[r²SCAN+rVV10 and r²SCAN] AgAlTe2 (space group Pmn21) (remark: signs depend on the cell's orientation): piezoelectric stress coefficient (e15) = 0.11 C/m², piezoelectric stress coefficient (e24) = 0.12 C/m², piezoelectric stress coefficient (e31) = 0.03 C/m², piezoelectric stress coefficient (e32) = 0.06 C/m², piezoelectric stress coefficient (e33) = 0.03 C/m²
[RPBE] Ca2Li3 (111) surface (space group Fdd2, #43): adsorption energy of whole NH3 in RPBE = -0.63 eV
[OFR2] CrFe3V8 (space group C2/m, #12): density of states within about 0.4 eV of the Fermi level = 0.956 states/eV per atom, spin polarisation near the Fermi level = 19.83 %, largest spin moment on one atom = 1.340 μB
[HSE] C10H22Br2N2 (space group C2/c, #15): calculated least direct gap = 6.30 eV, calculated band gap with spin-orbit coupling = 6.16 eV